Calculated properties

At the PBE level, RhCoAl$_{2}$ [P4/mmm] shows a unit-cell volume of 50.59 Å³ and a number of atoms in the cell of 4. According to PBEsol, Sr$_{2}$MgZnN [P4/mmm] has a volume of the unit cell (Z = 1) of 116.7 Å³. At the r2SCAN+rVV10 level, Sr$_{3}$Y$_{3}$ScTe$_{8}$ [R-3m] shows a unit cell volume (hexagonal axes, 45 atoms) of 1517 Å³ and a volume per atom of 33.72 Å³. At the r2SCAN level, BaLaPt$_{4}$ [F-43m] shows a volume of the conventional unit cell of 492.7 Å³, a number of formula units Z of 4 and a volume per atom of 20.53 Å³. At the r2SCAN level, Sc$_{3}$BiTe$_{5}$Se [P2$_{1}$/m] shows a unit-cell volume (Z = 2) of 609.0 Å³ and a volume per atom of 30.45 Å³. According to MACE-MPA-0 (machine-learned potential), ZnHgSSe [Cc] has a unit-cell volume of 401.4 Å³ and a number of atoms in the cell of 16. At the SevenNet-0+D3(BJ) (machine-learned potential) level, α-calcium pentafluoroaluminate shows a cell volume of 373.7 Å³ and a number of formula units Z of 4. According to PBEsol, Ta$_{2}$Se$_{3}$ [P2$_{1}$/m] has a cell volume V of 193.6 Å³ and a number of formula units Z of 2. At the PBEsol level, Heusler MnCo2Sb [Fm-3m] shows a unit cell volume (Z = 4) of 208.5 Å³. At the r2SCAN level, Fe$_{3}$PdC [Pm-3m] shows a volume of the unit cell (5 atoms) of 57.80 Å³. According to r2SCAN+D3(BJ), In$_{2}$TeSe [P3m1] has a volume of the unit cell of 261.1 Å³, a number of formula units Z of 2 and a volume per atom of 32.64 Å³. At the PBEsol level, LiGaSSe [I212121] shows a volume of the conventional unit cell of 346.1 Å³, a number of atoms in the cell of 16 and a volume per atom of 21.63 Å³. According to rev-vdW-DF2, (NS$_{2}$)(AsF$_{6}$) (dithionitronium hexafluoroarsenate) [C2/m] has a unit cell volume (Z = 2) of 319.2 Å³. According to SCAN, α-Sb$_{5}$O$_{7}$I has a volume of the conventional unit cell (Z = 4) of 1023 Å³. At the PET-MAD-S 1.6+D3(BJ) (machine-learned potential) level, MgZnGeSiN$_{4}$ [P1] shows a unit cell volume of 173.9 Å³, a number of atoms in the cell of 16 and a volume per atom of 10.87 Å³. At the PBEsol level, Rb$_{3}$KBr$_{4}$F$_{4}$ [Amm2] shows a cell volume V of 614.5 Å³ and a number of formula units Z of 2. According to MACE-MPA-0+D3(BJ) (machine-learned potential), Mg$_{3}$Ga$_{2}$O$_{6}$ [R3m] has a cell volume V (hexagonal axes, Z = 3) of 372.3 Å³ and a volume per atom of 11.28 Å³. According to vdW-DF3-opt2, AgCd$_{2}$GaS$_{4}$ [I-42m] has a unit cell volume (16 atoms) of 373.2 Å³. At the r2SCAN+D3(BJ) level, InGa$_{5}$Se$_{6}$ [Cm] shows a unit-cell volume (24 atoms) of 612.0 Å³ and a volume per atom of 25.50 Å³. According to EAM (force field), CoPt$_{3}$Cu$_{4}$ [P-1] has a unit-cell volume (Z = 1) of 98.90 Å³ and a volume per atom of 12.36 Å³. At the PBEsol level, NaNbSe$_{2}$ [P-6m2] shows a unit cell volume of 80.20 Å³ and a number of atoms in the cell of 4. At the PBE level, BaSrZr$_{2}$O$_{6}$ [Cmmm] shows a cell volume of 294.1 Å³ and a number of formula units Z of 2. At the r2SCAN level, CuZn$_{18}$W$_{17}$N$_{36}$ [P3m1] shows a unit cell volume of 709.9 Å³, a number of atoms in the cell of 72 and a volume per atom of 9.860 Å³. According to PBE, MnCoPt$_{3}$Pd$_{3}$ [P-4m2] has a unit-cell volume (8 atoms) of 118.7 Å³.